compound  space group  theory  result
monoclinic Fr5AmO6  C2/m, #12  r²SCAN  unit cell volume (Z = 2) 603.1 Å³
cubic Tl2Ge2O7  Fd-3m, #227  r²SCAN  unit cell volume (88 atoms) 975.0 Å³
SrMg2F6  P-3m1  SevenNet-l3i5 (machine-learned potential)  unit cell volume 112.5 Å³; number of atoms in the cell 9; volume per atom 12.50 Å³
trigonal Al2NP  P3m1, #156  r²SCAN+D3(BJ)  unit cell volume (4 atoms) 59.04 Å³
trigonal AsSeCl  P3m1, #156  LDA  unit cell volume (3 atoms) 67.63 Å³
γ-molybdenum monocarbide  -  LDA  unit cell volume 20.00 Å³; number of formula units Z 1; volume per atom 10.00 Å³
Sn5Si7  P3m1  GFN1-xTB (tight binding)  unit cell volume (Z = 1) 314.4 Å³; volume per atom 26.20 Å³
tetragonal Rb2ZnF2I2  I4/mmm, #139  SevenNet-0 (machine-learned potential)  unit cell volume 408.4 Å³; number of formula units Z 2
pyrochlore bismuth tin oxide  Fd-3m, #227  PBEsol  unit cell volume (Z = 8) 1195 Å³
tetragonal MgAgZn2Se4  I-42m, #121  HSE06  unit cell volume (16 atoms) 395.2 Å³
CsCe2US8  P-1  r²SCAN+rVV10  unit cell volume (Z = 1) 341.8 Å³
triclinic GdIn15Ge8Te48  P1, #1  r²SCAN+rVV10  unit cell volume (72 atoms) 2321 Å³
Ti3NbAl2C2  P3m1  PBEsol  unit cell volume 110.2 Å³; number of formula units Z 1
Ta2VC3  I4/mmm  PBE  unit cell volume 126.6 Å³; number of formula units Z 2
tetragonal CoPtCuNi  P4mm, #99  EAM (force field)  unit cell volume (Z = 1) 47.84 Å³
rhombohedral As2Te2Se  R-3m, #166  r²SCAN+rVV10  unit cell volume (hexagonal axes) 401.1 Å³; number of atoms in the cell 15